trigonal SrMgNI in P-3m1 | hybrid DFT (HSE06) | computed smallest valence-to-conduction band gap at the same k-point 2.060 eV
InGa2AlO6 in C2/c, (100) surface, ending in Ga over O | DFT (r2SCAN) | outward relaxation of surface Ga atoms relative to the slab center -0.63 Å
orthorhombic Gd2HfO5 in Cmcm | Boltzmann equation in the hybrid HSE06 (remark: without scattering by spins) | lattice thermal conductivity anisotropy κ_max/κ_min at 300 K (HSE06) 1.65 | HSE06 lattice thermal conductivity along the least conductive direction at 300 K 7.15 W/(m·K) | average κ_L at 300 K (HSE06, BTE) 9.72 W/(m·K)
rhombohedral CoO (cobalt(II) oxide) in R-3m, evaluated at temperature T = 600 K | r2SCAN+U | κ_L,a 8.0 W/(m·K) | b-axis lattice thermal conductivity 8.0 W/(m·K) | lattice thermal conductivity along [001] 11 W/(m·K)
orthorhombic BaSrNi4 in Immm | hybrid DFT (HSE06) | minimum optical phonon frequency ω_min at the Γ point (imaginary modes negative) 73.37 cm⁻¹
chalcopyrite CuAlS2 in I-42d | DFT (LDA) | bulk modulus K 96 GPa [experimental value: bulk modulus 94 GPa (chalcopyrite)]
spinel Y2MgS4 in Fd-3m | r2SCAN with HSE06 band edges | p-type pinning energy E_pin(p) − E_VBM 0.76 eV | n-type pinning energy below the conduction band minimum -0.68 eV
Cd4ZnO5 in I4/m, (310) surface | r2SCAN+rVV10 | E_surf 0.95 J m-2
monoclinic Li2WO4·H2O in P21 | DFT (r2SCAN) | cell volume per atom 12.3 Å³ per atom
Mg2Pd9Pt in P4/mmm | DFT (r2SCAN) | formation energy per atom -0.33 eV/atom
CsInTe2 in I-4m2, carriers: both | hybrid DFT (HSE06) | smallest HSE06 direct gap between the top two valence bands near the band edge 0.16 eV
rhombohedral Y4Pt3 in R-3 | DFT (r2SCAN) | optical absorption per unit volume of a small spherical particle in water between 400 and 700 nm 23 μm²/μm³ | optical absorption per unit volume of a small spherical particle in water between 700 and 1350 nm 5.0 μm²/μm³
tetragonal Li2CdSiS4 in I-4 | r2SCAN shifted to the HSE06 gap | refractive index perpendicular to the c axis at 589 nm 2.17 | refractive index at 589 nm for light polarized along c 2.19
Cs2NaAs7 in P21/c | r2SCAN+rVV10 | avg. Bader vol. (Cs) 40.4 Å3 | avg. Bader vol. (Na) 10.8 Å3 | avg. Bader vol. (As) 33.2 Å3
monoclinic RbTl2BiF6 in P21/c | DFT (r2SCAN) | cell volume per atom 21.4 Å³ per atom
rhombohedral Be3ZnS3Te in R3m | hybrid DFT (HSE06) | cell volume per atom 17.6 Å³ per atom
tetragonal MgCd4Te5 in I-4m2, antisite Cd on the Mg sublattice (Cd_Mg), defect formation energy minimized over growth conditions | r2SCAN+rVV10 with HSE06 band edges | defect formation enthalpy with the Fermi energy at midgap 0.00 eV
tetragonal TaNiRhGa in I-4m2 | r2SCAN+SOC | spin magnetization 0.21 T
tetragonal Cs3RbTe2 in P-4m2, (001) in-plane biaxial strain of -1.5% | PET-OMat-S (machine-learned potential) | minimum optical phonon frequency ω_min at the Γ point (imaginary modes negative) 35.05 cm⁻¹
wolframite-type scandium tantalate in P2/c, Ti atom occupying a Ta lattice site (Ti_Ta) | hybrid DFT (HSE06) | transition level ε(3+/+) measured from the VBM 0.80 eV | transition level ε(3+/+) measured down from the CBM 5.02 eV | transition level ε(+/-) measured from the VBM 1.19 eV | transition level ε(+/-) measured down from the CBM 4.63 eV | transition level ε(-/2-) measured from the VBM 4.89 eV | transition level ε(-/2-) measured down from the CBM 0.94 eV
rhombohedral K2AtCl in R-3m | r2SCAN+rVV10 shifted to the HSE06 gap | direct-transition absorption onset at α = 1 × 10⁴ cm⁻¹ 4.04 eV | computed offset of the absorption onset above the band gap 0.05 eV | direct-transition absorption onset at α = 10 × 10⁴ cm⁻¹ 5.67 eV | direct contribution to the absorption coefficient at 589 nm 0.00 per μm | ideal PCE at 0.5 μm absorber thickness (direct transitions only) 0.0 %
trigonal PaNbMoO6 in P-31c | r2SCAN+U | net magnetic moment μ 0.00 Bohr magnetons per atom
orthorhombic BeSiN2 in Pna21, (100) surface, 12.4 Å film | BEEF-vdW | surface EA 3.51 eV
trigonal Co2Ga3 (02-21) surface in P-3m1 | DFT (r2SCAN) | E_vac − E_F 4.39 eV
hexagonal Sc3IrIn3Ge2 in P-62m | DFT (r2SCAN) | closest In–Ge contact distance 2.70 Å | closest Ir–In contact distance 2.73 Å | closest Sc–Ir contact distance 2.83 Å
tetragonal NbZrInAl in P4mm | hybrid DFT (HSE06) | formation energy per atom -0.33 eV/atom
hexagonal La2Mg12Pt7 in P-6 | DFT (r2SCAN) | closest Mg–Pt contact distance 2.60 Å | closest La–Pt contact distance 3.19 Å
monoclinic Cs3TlCl6 in P21/c | r2SCAN+rVV10 | n-type DOS effective mass 1.8 m0 | N_c at 300 K 6.2e+19 per cm³ | energy difference between the first and second conduction bands 0.00 eV | effective mass of a hole (m*_h) 6.2 m0 | effective hole mass for density of states calculations 12 m0 | valence band effective density of states N_v at 300 K 1.1e+21 per cm³
Al0.9375In0.0625As/GaSb0.3125As0.6875, strained to GaAs (001) | HSE06+SOC | CBM of GaSb0.3125As0.6875 relative to Al0.9375In0.0625As -0.027 eV | VBM of Al0.9375In0.0625As relative to GaSb0.3125As0.6875 -0.987 eV | computed band gap E_g of Al0.9375In0.0625As 1.923 eV | computed band gap E_g of GaSb0.3125As0.6875 0.909 eV
rhombohedral Sr2Pd15Au2 in R-3m | DFT (r2SCAN) | CIE L* 80 | color coordinate a* 1 | b* coordinate in CIELAB colour space 5 | C* 5
NaLa(CO3)2 in Pmc21 | DFT (r2SCAN) | n-type DOS effective mass 7.6 m0 | N_c at 300 K 5.3e+20 per cm³ | energy difference between the first and second conduction bands 0.03 eV | effective mass of a hole (m*_h) 3.7 m0 | effective hole mass for density of states calculations 4.3 m0 | valence band effective density of states N_v at 300 K 2.2e+20 per cm³
tetragonal HfZr2TiCu2 in P4mm | DFT (r2SCAN) | optical dielectric constant (real part, 633 nm) 0.08 | ε_2 at 633 nm 23